According to HSE, trigonal Ni-Cu compound Ni7Cu2 (space group P-31m) (under 4 GPa pressure) (remark: doubtful: the cells may be in different spin or electronic states, so their differences needn't come from the stated change) has a density of states within about 0.2 eV of the Fermi level of 0.379 states/eV per atom, a spin polarisation near the Fermi level of -38.55 % and a largest spin moment on one atom of 0.889 μB.
At the r²SCAN level, Ba2SrCaPt (space group P4/mmm) shows a nearest neighbours (Sr–Pt) of 3.04 Å, a nearest neighbours (Ba–Pt) of 3.12 Å and a nearest neighbours (Ba–Ca) of 4.36 Å.
At the r²SCAN level, a (010) slab of monoclinic AlCuSTe (space group Cc) (7.9-Å-thick slab) shows a surface electron affinity of 3.89 eV.
According to r2SCAN+rVV10, monoclinic tantalum molybdenum selenide TaMo2Se6 (space group C2/m) has an absorption of a small sphere in water (400 to 700 nm) of 8.7 μm²/μm³ and an absorption of a small sphere in water (700 to 1350 nm) of 4.6 μm²/μm³.
According to r²SCAN, orthorhombic La-Mg-Al compound LaMg3Al2 (space group Immm) has an absorption of a small sphere in water (400 to 700 nm) of 13 μm²/μm³ and an absorption of a small sphere in water (700 to 1350 nm) of 3.4 μm²/μm³.
At the HSE level, trigonal strontium yttrium osmium oxide SrYOsO6 (space group P-31c) shows a calculated least direct gap of 0.73 eV.
According to r²SCAN, cubic Er-Ni-Ga compound Er3Ni6Ga2 (space group Im-3m) has an electrons per atom (filled shells, Ga 4p) of 2.5 and a band centre from the Fermi level (filled shells, Ga 4p) of -3.39 eV.
According to GGA-PBEsol, trigonal Al5GaN4P2 (space group P3m1) (under 3 GPa pressure) (remark: without LO-TO splitting) has a top optical phonon of 723 cm⁻¹.
At the r2SCAN+SOC level, trigonal thallium gadolinium molybdenum oxide TlGdMo2O8 (space group P-3m1) shows a spin magnetisation of 0.34 T.
At the HSE level, In on Sn's site in CaSn2F6 (space group P-1) (site 2i at 0.49 0.24 0.13) (remark: further charges may be stable) shows a transition level above valence band (+1/-1) of 1.81 eV and a transition level below conduction band (+1/-1) of 2.49 eV.
According to MACE-MPA-0 (machine-learned potential), rhombohedral AsCdGaS (space group R3m) has a bulk modulus of 55 GPa.
According to r2SCAN+rVV10, monoclinic Ge3S4Sn (space group Pm) (under biaxial strain of +1.2% in the (001) plane) has a lowest optical phonon at the zone centre (negative if imaginary) of 46.25 cm⁻¹.
According to optB86b-vdW, cubic Ti-Pd compound Ti3Pd (space group Pm-3n) has a calculated band gap of 0.00 eV.
According to r²SCAN, orthorhombic terbium iridium germanide TbIrGe (space group Pnma) has a field gradient Vzz (Ge) of 4.22 ×10²¹ V/m², a field gradient's asymmetry (Ge) of 0.38, a quadrupole coupling size (Ge) of 20.0 MHz and a highest NQR line (Ge) of 3.30 MHz.
According to r2SCAN+SOC, mobile holes (h⁺) in tetragonal C8N8Ni2W (space group I4/mcm) (remark: The undoped crystal's own electrons and holes change the coefficient by 10 μV/K or more up to 10¹⁸ per cm³ at 900 K, and the second set's often at heavier doping and lower temperature too. Those values hang on the gap, and on giving electrons and holes the same relaxation time. r2SCAN usually makes a gap too narrow) has a Seebeck coefficient at 300 K (doping 1e+18 per cm³) of 552 μV/K, a Seebeck coefficient at 300 K (doping 1e+19 per cm³) of 355 μV/K and a Seebeck coefficient at 300 K (doping 1e+20 per cm³) of 169 μV/K.
At the r²SCAN level, orthorhombic triboron silicide (space group Imma) shows a mean static permittivity of 11.9, a mean polar phonon of 43 meV and a mean phonon of 76 meV.